| crystal | space group | case | method | result |
|---|---|---|---|---|
| KHgSb | P6₃/mmc, no. 194 | 121Sb Mössbauer spectroscopy | r2SCAN+rVV10 | Sb IS vs. InSb 0.20 mm/s; Sb quadrupole coupling constant 14.55 mm/s; Sb-site Vzz -33.2 ×10²¹ V/m²; EFG asymmetry (Sb) 0.00 |
| AgAlTeSe | I2₁2₁2₁, no. 24 | - | GW (G0W0 from r2SCAN) | calculated band-gap energy 2.35 eV |